Calculated properties

[derived from a calculation of masses (PBEsol's bands fitted to HSE06's, with spin-orbit coupling)] TlBr in Cmcm: limited electron density-of-states effective mass (HSE06) = 0.52 mₑ